| Crystal | Theory | Remark | Result |
|---|---|---|---|
| body-centered tetragonal indium (110) on a hexagonal Sc₅Si₃ (0001) substrate, fit 2 | r2SCAN+rVV10 | - | work of interfacial separation 2.15 J m-2; smallest cross-interface atomic separation 2.75 Å; work function difference (In minus Sc₅Si₃) 1.61 eV |
| cubic zinc sulfide (110) on a rhombohedral AgScO₂ (01-12) substrate | r2SCAN+rVV10 | - | work of interfacial separation 0.606 J m-2; smallest cross-interface atomic separation 2.04 Å; interface dipole Δ 0.894 eV |
| cubic silver oxide (110) on a cubic gallium arsenide (110) substrate | r2SCAN+rVV10 | - | work of interfacial separation 1.54 J m-2; smallest cross-interface atomic separation 1.85 Å; interface dipole Δ -0.497 eV |
| hexagonal carbon (0001) on a cubic NbRuSb (110) substrate | r2SCAN+rVV10 | this method failed a lab check: work of separation | work of interfacial separation 0.42 J m-2 |
| Fd-3m Ag2MoO4(111) on R-3m Al4C3(0001) | r2SCAN+rVV10 | - | work of interfacial separation 1.40 J m-2; smallest cross-interface atomic separation 1.92 Å; interface dipole Δ 0.14 eV |
| P63/mmc WS2(0001) on F-43m VFeSb(110) | r2SCAN+rVV10 | - | work of interfacial separation 0.717 J m-2; smallest cross-interface atomic separation 2.20 Å; interface dipole Δ 0.529 eV |
| cubic vanadium dihydride (111) on a hexagonal LaCu₂ (0001) substrate | r2SCAN+rVV10 | - | work of interfacial separation 1.84 J m-2; smallest cross-interface atomic separation 1.74 Å; work function difference (VH₂ minus LaCu₂) 0.244 eV |
| fcc platinum (110) on a tetragonal Zr₃Te (110) substrate | r2SCAN+rVV10 | - | work of interfacial separation 6.42 J m-2; smallest cross-interface atomic separation 2.55 Å; work function difference (Pt minus Zr₃Te) 1.87 eV |